DFT results

RbBeI3 (C2/m) / r2SCAN+rVV10 (remark: without LO-TO splitting) / highest zone-center phonon: 466 cm⁻¹
monoclinic Li$_5$TcO$_6$ (No. 12) / r²SCAN (remark: without LO-TO splitting) / highest zone-center phonon: 763 cm⁻¹
cubic AuNZr3 (Pm-3m) / r²SCAN (remark: without LO-TO splitting) / highest zone-center phonon: 569 cm⁻¹
monoclinic SnGe$_5$S$_3$Te$_3$ (No. 8) / PET-OMat-S (machine-learned potential) (remark: without LO-TO splitting) / highest zone-center phonon: 262 cm⁻¹
tetragonal RuCo$_3$Al$_4$ (No. 123) / MACE-MPA-0 (machine-learned potential) (remark: without LO-TO splitting) / highest zone-center phonon: 369 cm⁻¹
Fe7Pd (Im-3m) / GGA-PBEsol (remark: without LO-TO splitting) / highest zone-center phonon: 322 cm⁻¹
orthorhombic Ag$_2$MgCl$_2$Br$_2$ (No. 65) / SevenNet-0+D3(BJ) (machine-learned potential) (remark: without LO-TO splitting) / highest zone-center phonon: 260 cm⁻¹
cubic CuBC$_4$N$_4$ (copper(I) tetracyanoborate) (No. 215) / r²SCAN (remark: without LO-TO splitting) / highest zone-center phonon: 2315 cm⁻¹
tetragonal MoTaO$_4$ (No. 113) / CHGNet 0.3.0 (machine-learned potential) (remark: doubtful: it relaxed to a cell whose proportions differ from the given one's by over 8%; without LO-TO splitting) / highest zone-center phonon: 723 cm⁻¹
MgBeGe2As4 (I-4) / MACE-MPA-0 (machine-learned potential) (remark: without LO-TO splitting) / highest zone-center phonon: 470 cm⁻¹
SrCr(AsO4)2 (C2/m) / r2SCAN+U (remark: has imaginary modes; without LO-TO splitting) / highest zone-center phonon: 919 cm⁻¹
cubic ordered Hf$_{0.25}$Ti$_{0.75}$O$_2$ (No. 206) / HSE06 (remark: without LO-TO splitting) / highest zone-center phonon: 783 cm⁻¹